DFT results

Rb₂NaHoF₆ in I4/m, tetragonal, electrons in the conduction band
functional: r2SCAN+SOC
peak relaxation-time-normalized power factor at 300 K: 3.0 ×10¹⁰ W/(m K² s)
peak relaxation-time-normalized power factor at 600 K: 8.3 ×10¹⁰ W/(m K² s)
peak relaxation-time-normalized power factor at 900 K: 15 ×10¹⁰ W/(m K² s)

NbBSe in R-3m, rhombohedral, neutral missing selenium atom, 24-atom cell
functional: LDA
D(E) averaged from about 0.4 eV below to about 0.4 eV above E_F: 0.263 states/eV per atom

YCo₄B₄ in P4₂/nmc, tetragonal, (001) surface, terminated by 2 Co over 2 B and, on the other side, terminated by Y over 2 Co
functional: r²SCAN
averaged surface energy E_surf: 2.26 J m-2
average isotropic surface stress (positive = tensile): 2.4 N/m

RuSbAs in Pmn2₁, orthorhombic
functional: r2SCAN shifted to the HSE06 gap
refractive index n_a at 589 nm: 4.50
index of refraction along b at a wavelength of 589 nm: 4.94
c-axis refractive index at 589 nm: 4.88

tetragonal AgGaSe₂(110) grown on tetragonal AgAlSe₂(110), coincidence cell 2
functional: r2SCAN+rVV10
remark: not checked against measurements
ΔE_v (AgGaSe₂ relative to AgAlSe₂): 0.28 eV
ΔE_c (AgGaSe₂ relative to AgAlSe₂): -0.68 eV

LiSr₂Fe₂N₃ in C2/c, monoclinic
functional: HSE06
theoretical bandgap energy: 1.45 eV

La₂Ru₂Zn in Immm, orthorhombic
functional: r²SCAN
remark: elastically unstable
elastic modulus c11: 111 GPa
elastic modulus c12: 102 GPa
elastic modulus c13: 66.0 GPa
elastic modulus c22: 149 GPa
elastic modulus c23: 56.5 GPa
elastic modulus c33: 150 GPa

IrTe2 in P-3m1
functional: r2SCAN+D4
interlayer sliding barrier: 14.41 meV/Å^2
sliding energy barrier (higher value if there are two interlayer gaps): 14.41 meV/Å^2

NaScSnBr₆ in P-31c, trigonal
functional: r2SCAN+rVV10
V_zz at the Na nucleus: 0.129 ×10²¹ V/m²
Na quadrupolar asymmetry parameter η_Q: 0.00
abs(C_Q) for Na: 0.324 MHz
Na NQR frequency ν_NQR (highest line): 0.162 MHz
V_zz at the Sc nucleus: -0.069 ×10²¹ V/m²
Sc quadrupolar asymmetry parameter η_Q: 0.00

LaRuRhAs2 in I-4m2
functional: r²SCAN
E_f: -0.94 eV atom⁻¹

NiPd₅ in P4/mmm, tetragonal
functional: r²SCAN
real part of the relative permittivity at 633 nm: -17
Im(ε) at 633 nm: 19

ordered Hf₀.₅Zr₀.₅O₂ in Pc, monoclinic, complex of a magnesium-for-hafnium substitution and a silicon-for-hafnium substitution, an ordered alloy
functional: HSE06
remark: the host may rearrange around Mg_Hf–Si_Hf(+1); a lower state of Mg_Hf–Si_Hf(+1) may be missing; shallow levels aren't counted
q_max (most positive stable charge): 1 e

ZrNi₂P₂ in I4/mmm, tetragonal
functional: HSE06
wavenumber of the lowest-lying optical phonon at the Brillouin zone centre (negative if imaginary): 153.6 cm-1

ZrNiAl-type YPdAl, (0001) surface, terminated by Pd₂Al₃ over Y₃Pd
functional: r²SCAN
work function φ: 4.51 eV

P4/mmm BaNb4O6(001) on R-3m Bi(01-12)
functional: r2SCAN+rVV10
interface separation energy: 0.74 J m-2
shortest interatomic distance across the interface: 3.11 Å
work function of BaNb₄O₆ minus that of Bi: -0.91 eV

CdAlSbTe in R3m, on the lattice of CdAlBiTe
functional: PBEsol+D3(BJ)
theoretical bandgap energy: 0.64 eV